MgCdSe2 (I-42d) by r²SCAN with spin–orbit coupling -> spin-orbit split-off energy 0.36 eV, valence-band spin splitting Δv 0.00 meV, α (VB spin splitting) 0.05 eV Å, conduction-band spin splitting 0.00 meV
BiRhS (P213), holes by HSE06 with spin–orbit coupling -> Seebeck coefficient at 300 K and a carrier concentration of 1e+18 cm⁻³ 521 μV/K, Seebeck coefficient at 300 K and a carrier concentration of 1e+19 cm⁻³ 325 μV/K, Seebeck coefficient at 300 K and a carrier concentration of 1e+20 cm⁻³ 145 μV/K, Seebeck coefficient at 300 K and a carrier concentration of 1e+21 cm⁻³ 45 μV/K
orthorhombic MgO4Zn3 (Pmn2_1, #31) by r²SCAN -> frequency of the highest polar LO mode 630 cm-1
indium β-alumina (Al11InO17) by r²SCAN (remark: without LO-TO splitting) -> highest phonon wavenumber at q = 0 (without LO–TO splitting) 1043 cm-1
orthorhombic InScSe2 (Amm2, #38) by PBEsol -> Hill-averaged shear modulus GH 31.88 GPa, E_VRH 79.12 GPa, Voigt-Reuss-Hill Poisson ratio ν_VRH 0.241, longitudinal sound speed in the polycrystalline material 3.939 km s⁻¹, S-wave velocity of the polycrystalline material 2.302 km s⁻¹, ΘD (elastic) 271.6 K
orthorhombic BGaO4Pb (Pnma, #62) by r²SCAN -> C11 71.2 GPa, C12 41.6 GPa, C13 73.4 GPa, C22 226 GPa, C23 77.9 GPa, C33 126 GPa
rhombohedral InMg2O6V (R3, #146) by r²SCAN (remark: signs depend on the cell's orientation) -> d31 (SHG) -9.43 pm/V, d22 (SHG) -0.64 pm/V, d33 (SHG) -0.24 pm/V, d11 (SHG) -0.07 pm/V
orthorhombic Ca3Ge2Sr (Pmc2_1, #26) by r²SCAN with spin–orbit coupling (remark: The undoped crystal's own electrons and holes change the coefficient by 10 μV/K or more up to 10¹⁸ per cm³ at 600 K and up to 10¹⁹ at 900 K, and the second set's often at heavier doping and lower temperature too. Those values, of which some even have their sign reversed, hang on the gap, and on giving electrons and holes the same relaxation time. r2SCAN usually makes a gap too narrow. HSE06 gives these bands a gap of 0.81 eV) -> Seebeck tensor component Saa at 600 K without doping -559 μV/K, Seebeck tensor component Saa at 900 K without doping -381 μV/K, intrinsic b-axis thermopower at 600 K -543 μV/K, intrinsic b-axis thermopower at 900 K -423 μV/K, Seebeck coefficient along c at zero doping and T = 600 K 274 μV/K, Seebeck coefficient along c at zero doping and T = 900 K 83 μV/K